Simulation summary

crystal  symmetry  functional  result
cubic CoIrBe2  #225  r2SCAN  unit cell volume (Z = 4) 157.8 Å³
cubic NaLaOsH6  #216  PET-MAD-S 1.6 (machine-learned potential)  conventional cell volume 386.7 Å³; number of formula units Z 4
rhombohedral CuCr2S3Cl  #166  r2SCAN  volume of the unit cell (hexagonal axes) 752.6 Å³; number of formula units Z 6
tetragonal K3(SeO4)F  #140  r2SCAN  unit-cell volume (Z = 4) 606.2 Å³
monoclinic ordered Sn0.5Ge0.5Se  #8  vdW-DF-cx  volume of the unit cell 203.3 Å³; number of atoms in the cell 8; volume per atom 25.41 Å³
cubic K3Al2As3  #216  r2SCAN+rVV10  cell volume V (Z = 8) 2476 Å³; volume per atom 38.69 Å³
PdTa2S4Se2  C2/m  rVV10  unit-cell volume 377.5 Å³; number of atoms in the cell 18; volume per atom 20.97 Å³
orthorhombic Zn(NH3)CO3  #33  r2SCAN+rVV10  unit cell volume 364.7 Å³; number of formula units Z 4
AlGa3O6  Cm  GFN1-xTB (tight binding)  unit cell volume 221.1 Å³; number of formula units Z 2; volume per atom 11.05 Å³
monoclinic TaSnTeS2Se  #8  rVV10  cell volume (Z = 4) 657.7 Å³; volume per atom 27.40 Å³
monoclinic Sm2O3  #12  optB86b-vdW  cell volume V 447.9 Å³; number of formula units Z 6; volume per atom 14.93 Å³
BaAu2GeSe2S2  C2  r2SCAN+rVV10  volume of the unit cell 417.6 Å³; number of formula units Z 2; volume per atom 26.10 Å³